Simulation summary

DFT-PBEsol predicts that ScBi2AlO6 [R3, rhombohedral] has a conventional cell volume (hexagonal axes, 30 atoms) of 390.2 Å³. DFT-r2SCAN gives ZnNbN [Amm2, orthorhombic] a conventional cell volume (18 atoms) of 222.1 Å³. r²SCAN+D3(BJ) predicts that C7H8N4S [P21, monoclinic] (remark: doubtful: the cell isn't fully relaxed) has a volume of the conventional unit cell (Z = 2) of 398.5 Å³. DFT-HSE06 predicts that Cu2CdGeSe2Te2 [P1, triclinic] has a unit-cell volume (8 atoms) of 208.2 Å³ and a volume per atom of 26.03 Å³. DFT-r2SCAN gives Ca2Ni3RhGe4 [P-4m2, tetragonal] a conventional cell volume (Z = 1) of 163.7 Å³. DFT-r2SCAN predicts that Si5GeSn4 [R3m, rhombohedral] has a cell volume V (hexagonal axes) of 778.8 Å³ and a number of formula units Z of 3. DFT-PBEsol gives InP a conventional cell volume of 202.6 Å³ and a number of formula units Z of 4. DFT-HSE06 gives YCoF5 [C2/c, monoclinic] a volume of the conventional unit cell of 411.8 Å³, a number of atoms in the cell of 28 and a volume per atom of 14.71 Å³. DFT (LDA) predicts that BaIn2P2 [P63/mmc] has a unit cell volume of 268.2 Å³ and a number of formula units Z of 2. DFT-r2SCAN gives PdAgAu4 [C2/m] a unit cell volume of 205.7 Å³ and a number of formula units Z of 2. r²SCAN+rVV10 gives Ga2ZrBr6 [P-3, trigonal] a cell volume (Z = 1) of 279.8 Å³ and a volume per atom of 31.09 Å³. DFT-PBEsol gives Ag2CuSn [Pmm2] a conventional cell volume of 134.5 Å³ and a number of formula units Z of 2.